r2SCAN predicts that Al2Ba3Ge2 [Immm, orthorhombic] has a root-mean-square displacement of Ba along one axis at 0 K of 0.042 Å, a root-mean-square displacement of Al along one axis at 0 K of 0.058 Å and a root-mean-square displacement of Ge along one axis at 0 K of 0.048 Å.
LDA predicts that AlBi3In4Sb2 [C2, monoclinic] (remark: doubtful: it includes the strain energy of another functional's geometry) has an enthalpy of formation of -0.01 eV per atom.
r2SCAN gives zinc blende AlP an Al rms displacement ⟨u²⟩^(1/2) per Cartesian component at 0 K of 5.1 pm, an Al rms displacement ⟨u²⟩^(1/2) per Cartesian component at 300 K of 8.6 pm, a P rms displacement ⟨u²⟩^(1/2) per Cartesian component at 0 K of 4.8 pm and a P rms displacement ⟨u²⟩^(1/2) per Cartesian component at 300 K of 8.2 pm.
HSE06 predicts that ordered LaY2Sn0.5Si0.5C [I4/mmm, tetragonal] has a K_0 of 80 GPa.
r2SCAN gives La6PdAg [I4/mmm] a ħω_p (intraband, unscreened) of 2.98 eV, a minimum Drude plasma frequency over polarization directions of 2.89 eV, a ħω of the lowest plasmon of 9.71 eV, a Q_LSP (−ε′/ε″) at 633 nm of 0.35, a solar energy absorption of an opaque layer of 37 % and a fraction of daylight transmitted by a 10-nm-thick film of 23 %.
r2SCAN+rVV10 predicts that chalcopyrite AlCuTe2 has an α_V/3 at 300 K of 8.0 ppm/°C, an average linear thermal expansion coefficient between 300 and 1000 K of 8.6 ppm/°C, a fully quasi-harmonic thermal expansion coefficient at 300 K of 8.4 ppm/°C, a mean Gruneisen coefficient γ(300 K) of 0.97, a thermal pressure coefficient at 300 K of 1.4 MPa/K and a volumetric expansion from zero-point vibrations relative to the static lattice of 0.42 % of volume. When it is measured, the linear thermal expansion coefficient is 9.13 10⁻⁶/K (chalcopyrite, powder, 298 K, average over directions, (2a+c)/3, X-ray diffraction).
r2SCAN predicts that FeRuTe4 [P2/m] (at 600 K) has an a-axis lattice thermal conductivity of a single 100 nm grain of 6.0 W/(m K), a phonon thermal conductivity in the b direction inside one 100 nm grain of 6.6 W/(m K) and a c-axis κ_ph within one 100 nm crystallite of 5.4 W/(m K).
HSE06 predicts that a Mg interstitial (Mg_i) in B4 MgSe (remark: further charges may be stable) has a trap level E_t − E_v (2+/+) of 3.08 eV and a trap depth E_c − E_t (2+/+) of 0.60 eV.
r2SCAN gives ordered BeGa0.5Al2.5SiN5 [P21, monoclinic] a volume per atom of 9.7 Å³ per atom.
r2SCAN with spin–orbit coupling gives electrons in beta-TeO2 [Pbca] a thermoelectric power at 900 K and a carrier density of 1e+18 cm⁻³ of -562 uV/K, a thermoelectric power at 900 K and a carrier density of 1e+19 cm⁻³ of -365 uV/K and a thermoelectric power at 900 K and a carrier density of 1e+20 cm⁻³ of -177 uV/K.
r2SCAN+rVV10 with HSE06 band edges predicts that Li on Be's site in Cu2BeSiTe4 [I-42m] (in the growth that favours it most) has a formation energy at the VBM for charge state 0 of 0.30 eV and a formation energy at the VBM for charge state -1 of 0.33 eV.
r2SCAN+rVV10 gives Ca2Cl8PuRb [P2/m, monoclinic] a minimum calcium–chlorine bond distance d_min of 2.70 Å, a minimum plutonium–chlorine bond distance d_min of 2.70 Å and a minimum rubidium–chlorine bond distance d_min of 3.09 Å.
r2SCAN+rVV10 predicts that C9H6Cl4N4O2 [P-1, triclinic] has a ΔE(VB1–VB2) of 0.02 eV.
r2SCAN predicts that MoPt2V [Cmmm, orthorhombic] has an electric field gradient V_zz at V of 0.47 ×10²¹ V/m², a V quadrupolar coupling constant C_Q (absolute value) of 0.593 MHz and a highest V NQR frequency of 0.119 MHz.
r2SCAN+rVV10 shifted to the HSE06 gap gives In2Se5 [I4/m, tetragonal] a refractive index in the long-wavelength limit of 3.16, an electronic contribution to the dielectric constant of 10.0, an index of refraction at 589 nm of 3.93, a static electronic birefringence of 0.656, an optical anisotropy Δn (589 nm) of 1.207 and an energy at which direct absorption first reaches 1 per micrometre of 2.15 eV.
r2SCAN gives Ba3Nb2O18P4 [P-1, triclinic] an average electron effective mass of 11.00 m0.
r2SCAN+rVV10 gives I-42m Cu2CdSnS4(001) on Fm-3m CdF2(110) a work of interfacial separation of 0.634 J m⁻², a minimum atom–atom distance between film and substrate of 2.12 Å and an interfacial dipole of 0.129 eV.
r2SCAN+rVV10 predicts that AlMnSr2Te5 [Cmc21, orthorhombic] has an abs(m_spin) on Mn (SOC) of 4.19 μ_B and a net spin magnetic moment including spin–orbit interaction of 4.06 μB per formula unit.
r2SCAN predicts that N3Sc2Zr2 [C2/m, monoclinic] has a modulus of rigidity (G) of 116 GPa, a modulus of elasticity of 285 GPa, a Poisson's coefficient ν of 0.23, a crystallographic density D_x of 5.51 g/cm^3, an incompressibility K of 177 GPa and a universal elastic anisotropy index of 0.21.
r2SCAN gives Ti2ZnC [P63/mmc] an Im ε_inter at ħω = 3 eV of 13 and an Im ε_inter at ħω = 5 eV of 9.8.
r2SCAN gives AlPd5Zn2 [Pbam, orthorhombic] a K_0 of 167 GPa.
PBEsol with spin–orbit coupling predicts that BiNa [P4/mmm, tetragonal] has a phonon energy at which the cumulative resistivity at 77 K reaches 50% of its total of 6.5 meV.
r2SCAN with HSE06 band edges gives a substitutional Cl impurity at the O site (Cl_O) in O2Sr [C2/c, monoclinic] (in equilibrium with the phases into which the crystal would decompose) a formation energy at the VBM for charge state 0 of 2.22 eV and a formation energy at the VBM for charge state -1 of 4.36 eV.
r2SCAN gives CaPd5Si3 [Pnma, orthorhombic] an average net Bader charge per Ca atom of 1.42 e, an average net Bader charge per Pd atom of -0.58 e and an average net Bader charge per Si atom of 0.50 e.
r2SCAN predicts that 2-MnP4 (at 600 K) has a lattice contribution to the thermal conductivity parallel to a of 27 W/(m K), a lattice thermal conductivity along the b axis of 24 W/(m K) and a phonon thermal conductivity parallel to c of 24 W/(m K).
HSE06 predicts that the (210) surface of CsRb2SiF7 [P4/mbm] (ending in Rb over CsF (out of CsSiF), F, 2 F, Si (out of CsSiF) and 2 F, from the bulk band edges) has a conduction band minimum below the vacuum level of -0.90 eV.
r2SCAN predicts that Ga2O7Rb2Sb2 [P-3m1, trigonal] has a band-gap shift per unit pressure of -49.8 meV/GPa, a calculated band-gap deformation potential dE_g/d ln V of 2.04 eV, a calculated volume deformation potential of the minimum direct band gap of 1.26 eV and an incompressibility K of 40.9 GPa.
r2SCAN predicts that MnSbSn [Fmmm, orthorhombic] has a modulus of rigidity (G) of 23.7 GPa, a modulus of elasticity of 62.6 GPa, a Poisson's coefficient ν of 0.32, a crystallographic density D_x of 7.56 g/cm^3, an incompressibility K of 58.7 GPa and a universal elastic anisotropy index of 2.3.
r2SCAN gives Fe12Hf2P7 [P-6, hexagonal] a worst-axis ρ_0λ of 218 ×10⁻¹⁶ Ω m² and a charge-current spin polarization P_j of 7 %.
r2SCAN gives Rb2MnH6 [Fm-3m] an average manganese spin moment with its induced spin polarisation included of 3 μ_B.
r2SCAN+rVV10 gives a (111)-oriented F5NaZn2 surface [Cmcm, orthorhombic] a γ_surf of 0.66 J m⁻².
r2SCAN+U predicts that O2SbV [C2/m, monoclinic] has a ħω_p (intraband, unscreened) of 6.33 eV, a minimum Drude plasma frequency over polarization directions of 1.36 eV, a ħω of the lowest plasmon of 10.80 eV, a Q_LSP (−ε′/ε″) at 633 nm of 1.9 and a solar energy absorption of an opaque layer of 36 %.